DFT results

PBEsol predicts that tetragonal Cu$_{2}$SSe(100) (I$\bar{4}$2d) has a work function φ of 5.65 eV.
r²SCAN gives a slab cut parallel to the (11$\bar{2}$0) plane of InNTi$_{2}$ (slab thickness of about 9 Å, indexed in the ordered cell, In atoms nearest the surface replaced with Sc) (remark: doubtful) a work function φ of 3.31 eV.